According to r2SCAN with spin–orbit coupling, SnTa3S6 [P6_3/mcm, no. 193] (remark: The undoped crystal's own electrons and holes change the coefficient by 10 μV/K or more up to 10²¹ per cm³ at 300 K, up to 10²¹ at 600 K and up to 10²¹ at 900 K, and the second set's often at heavier doping and lower temperature too. Those values hang on the overlap, and on giving electrons and holes the same relaxation time. r2SCAN can close a real gap. HSE06 gives these bands no gap) has an intrinsic S at 300 K of 12 uV/K, an intrinsic S at 600 K of 22 uV/K and an intrinsic S at 900 K of 32 uV/K.
At the r²SCAN level, Cs4AmO4 [C2/m] shows a mean Bader effective charge Q_B of Cs of 0.76 e, a mean Bader effective charge Q_B of Am of 2.23 e and a mean Bader effective charge Q_B of O of -1.31 e.
At the r²SCAN level, Ti9C2O4 [P-3c1, no. 165] shows a nearest-neighbour bond length d(Ti–C) of 2.07 Å and a nearest-neighbour bond length d(Ti–O) of 2.09 Å.
At the GGA-PBEsol level, sodium octafluorotantalate [C2/c, no. 15] (remark: doubtful) shows an electron band mass of 6.81 m₀.
According to r²SCAN, NiIrGa2 [P4/mmm, no. 123] has a zz component of the Ni electric-field-gradient tensor in its principal axis system of -2.30 ×10²¹ V/m², an EFG asymmetry (Ni) of 0.00, an unsigned quadrupole coupling constant (QCC) of Ni of 9.02 MHz, a Ni NQR frequency ν_NQR (highest line) of 4.51 MHz, a zz component of the Ga electric-field-gradient tensor in its principal axis system of -1.25 ×10²¹ V/m² and an EFG asymmetry (Ga) of 0.00.
At the r²SCAN level, WCuSi [P4/nmm, no. 129] shows a total magnetic moment per atom of 0.00 μB per atom.
According to r²SCAN, Hf2Ga3Al [Cmmm, no. 65] has an unsigned quadrupole coupling constant (QCC) of Al of 13.4 MHz and an Al NQR frequency ν_NQR (highest line) of 3.89 MHz.
At the HSE level, Na2ZnS2 [Ibam, no. 72] shows a computed direct band gap of 3.57 eV.